DFT results

- Cr2AcLaO6 [P4_2/mnm], transition: Néel: DFT-r2SCAN energy of disordered spins above the order 56 meV per spin, share of their size that disordered spins keep 101 %, change of pressure as the spins disorder 0.6 GPa